DFT results

HSE06+D3(BJ) predicts that monoclinic GaAs₃Sb₄Se₄Te₈ (Pm, #6) (on the lattice of In3GaSb4Se4Te8) has a calculated direct band gap of 0.322 eV.